Computed values

Na2Tl2PtO6 in C2/m
functional: r²SCAN
electron density of states mass: 0.56 m_e
effective density of conduction states at 300 K: 1.1e+19 per cm³
distance to the next conduction band: 1.90 eV
hole mass: 2.6 m_e
hole density of states mass: 8.7 m_e
effective density of valence states at 300 K: 6.4e+20 per cm³

Sr2Fe2O5 in Ima2
functional: r2SCAN+U
electron density of states mass: 13 m_e
effective density of conduction states at 300 K: 1.2e+21 per cm³
distance to the next conduction band of its spin: 0.00 eV
hole mass: 0.74 m_e
hole density of states mass: 1.9 m_e
effective density of valence states at 300 K: 6.8e+19 per cm³

BaOs2O6 in P-31m
functional: r²SCAN
electron density of states mass: 4.0 m_e
effective density of conduction states at 300 K: 2e+20 per cm³
distance to the next conduction band of its spin: 0.27 eV
hole mass: 1.2 m_e
hole density of states mass: 2.0 m_e
effective density of valence states at 300 K: 6.9e+19 per cm³